First-principles data

Formula & Symmetry & Case & Method & Remark & Result & observed \\
\hline
87.7HfO₂–7Sc₂O₃–5.3MgO glass (mol%) & - & - & r²SCAN with HSE06's shift & a learned potential made the glass & computed Tauc optical gap 5.551 eV; index of refraction (n) for 633 nm light 2.078 & - \\
Sr₄GeS₅ & I4 & - & r²SCAN+rVV10 & - & electron band mass 0.46 m₀ & - \\
V₂MnSi₆ & C222 & - & r2SCAN & - & net magnetic moment μ 0.11 μ_B/atom & - \\
MgTaGe & - & (001) film, about 14 Å thick (on the ordered crystal's own axes), with Al for the outermost Mg & PBEsol+SOC & - & D(E) averaged from about 0.2 eV below to about 0.2 eV above E_F 0.472 states/eV per atom & - \\
ordered CdGeAs₁.₅P₀.₅ & C2 & - & r²SCAN+rVV10 & - & centroid of the occupied As 4s PDOS (E_VBM = 0) -10.90 eV; As 4p orbital occupancy per atom 3.9; centroid of the occupied As 4p PDOS (E_VBM = 0) -2.80 eV; P 3p orbital occupancy per atom 4.0; centroid of the occupied P 3p PDOS (E_VBM = 0) -3.13 eV & - \\
LiBO₂ & P2₁/c & - & r2SCAN & - & lithium electric field gradient (V_zz) -0.086 ×10²¹ V/m²; asymmetry parameter η of the Li EFG tensor 0.97; magnitude of the Li quadrupole coupling constant 0.083 MHz; highest Li NQR frequency 0.047 MHz; boron electric field gradient (V_zz) 2.57 ×10²¹ V/m²; asymmetry parameter η of the B EFG tensor 0.55 & - \\
RbGaAs & C2/m & - & r²SCAN+rVV10 & - & average net Bader charge per Rb atom 0.73 e; average net Bader charge per Ga atom 0.38 e; average net Bader charge per As atom -1.11 e & - \\
Ca₂LaZn₄Si₄ & Immm & - & r2SCAN & - & G-modulus 50.9 GPa; elastic modulus 124 GPa; Poisson ratio 0.22; crystal density 4.49 g/cm^3; inverse volume compressibility 73.1 GPa; universal elastic anisotropy index 0.13 & - \\
Cu₅Au & C2/m & on the lattice of Cu5In & PBEsol & without LO-TO splitting & highest-frequency Γ mode without LO–TO splitting 219 cm^-1 & - \\
LaCoSiN & P4/nmm & - & r2SCAN & - & lanthanum electric field gradient (V_zz) -6.12 ×10²¹ V/m²; asymmetry parameter η of the La EFG tensor 0.00; magnitude of the La quadrupole coupling constant 30.5 MHz; highest La NQR frequency 6.53 MHz; cobalt electric field gradient (V_zz) -1.96 ×10²¹ V/m²; asymmetry parameter η of the Co EFG tensor 0.00 & - \\
Rh(111)/NaCl(110) & - & - & r²SCAN+rVV10 & this method failed a lab check: a work of adhesion's change between two substrates & separation work 0.67 J/m²; work of adhesion W_ad (at most 2γ_metal) 0.67 J/m²; equilibrium contact angle 138 deg & - \\
TaW2Al6 & C222 & - & OFR2 & - & D(E) averaged from about 0.2 eV below to about 0.2 eV above E_F 0.713 states/eV per atom & - \\
K₃V₅O₁₄ & P31m & - & HSE06 & - & computed band gap 3.53 eV & - \\
sulvanite Cu₃NbS₄ & - & interstitial H & r²SCAN with HSE06 band edges & - & zero-phonon line (ZPL) for hole capture at q = 0 1.55 eV; relaxation energy for hole capture in charge state 0 0.90 eV; emission peak energy for radiative hole capture in charge state 0 0.66 eV; emission FWHM at 300 K for hole capture in charge state 0 0.53 eV & - \\
rocksalt TaC & Fm-3m & aluminum dissolved at low concentration & r2SCAN & it replaces Ta; with a chemical potential of -1.38 eV for the replaced atom & E_sol relative to the pure solute element 0.10 eV & - \\
LaFClI & R3m & - & r²SCAN+D3(BJ) & - & lowest optical phonon frequency at Γ (imaginary shown as negative) 79.64 cm^-1 & - \\
Au2CdGeSeSTe2 & Cm & - & PBEsol & without LO-TO splitting & highest-frequency Γ mode without LO–TO splitting 299 cm^-1 & - \\
Ga₂AlNP₂ & I-4m2 & -1.5% uniaxial strain along [001] & r²SCAN+rVV10 & - & volume per atom 16.8 Å3/atom & - \\
HfZr5In3N3 & Cm & - & PBEsol & - & volume per atom 17.0 Å3/atom & - \\
α-rhombohedral B & - & +0.8% biaxial strain in the (11-20) plane & LMBJ & doubtful & electron band mass 0.68 m₀ & unstrained B (β-rhombohedral, R-3m): electron mass 4.5 m_e \\
TiN(100) grown on CsO(013), fit 2 & - & - & r²SCAN+rVV10 & this method failed a lab check: work of separation & ideal work of separation (W_sep) 0.220 J/m² & - \\
Ca2In6Ga & Cmmm & - & r2SCAN & - & formation energy from the elements -0.27 eV per atom & - \\
NbMoCo6 & P-6m2 & - & r2SCAN & - & lightness (L*) 85; color coordinate a* -1; CIELAB b* -1; metric chroma C*_ab 1 & - \\
SbB₃O₆ & C2 & - & r2SCAN & - & slope of the CB edge energy vs. temperature at T = 300 K in a fixed cell -0.57 meV/K; conduction band edge shift due to zero-point motion in a fixed cell -270 meV; fixed-lattice ΔE_CBM(300 K) -383 meV & - \\